Simulation summary

r²SCAN+rVV10 gives monoclinic TiPtS₄ (space group P2/m, #10) a conventional cell volume of 116.0 Å³ and a number of formula units Z of 1.
DFT-r2SCAN gives triclinic AlSrSbO₄ (space group P-1, #2) a conventional cell volume of 417.5 Å³, a number of atoms in the cell of 28 and a volume per atom of 14.91 Å³.
SevenNet-0 (machine-learned potential) gives orthorhombic ZnCd₂S₂Te (space group Imm2, #44) a conventional cell volume of 325.9 Å³, a number of atoms in the cell of 12 and a volume per atom of 27.16 Å³.
AM05 predicts that Sr4Sb2O (space group I4mm) has a conventional cell volume (14 atoms) of 420.9 Å³.